First-principles data

hexagonal LiTaSe2 (space group P63/mmc), temperature: 300
functional: Boltzmann equation in PET-MAD, on a structure that the potential relaxed and DFT didn't
off-diagonal share of the lattice thermal conductivity at 300 K in an MLIP-based BTE calculation: 1.40 %
relative contribution of four-phonon processes to the scattering of heat-carrying modes at 300 K, from the Boltzmann transport equation with a machine-learned potential: 11.4 %
phonon mean free path at which the normalized cumulative κ_L reaches 0.5 (BTE with an MLFF, T = 300 K): 28.5 nm
κ_L along a at 300 K (MLIP, BTE): 10.93 W m⁻¹ K⁻¹
bb component of the lattice thermal conductivity tensor at 300 K (BTE with MLIP force constants): 10.93 W m⁻¹ K⁻¹
lattice contribution to the c-axis thermal conductivity at 300 K from Boltzmann transport theory with a machine learning potential (MLP): 3.29 W m⁻¹ K⁻¹

trigonal LaMg2VN4 (space group P3121), temperature: 300
functional: Boltzmann equation in PET-MAD, on a structure that the potential relaxed and DFT didn't
off-diagonal share of the lattice thermal conductivity at 300 K in an MLIP-based BTE calculation: 21.61 %
relative contribution of four-phonon processes to the scattering of heat-carrying modes at 300 K, from the Boltzmann transport equation with a machine-learned potential: 7.6 %
phonon mean free path at which the normalized cumulative κ_L reaches 0.5 (BTE with an MLFF, T = 300 K): 16.5 nm
κ_L along a at 300 K (MLIP, BTE): 2.26 W m⁻¹ K⁻¹
bb component of the lattice thermal conductivity tensor at 300 K (BTE with MLIP force constants): 2.26 W m⁻¹ K⁻¹
lattice contribution to the c-axis thermal conductivity at 300 K from Boltzmann transport theory with a machine learning potential (MLP): 2.47 W m⁻¹ K⁻¹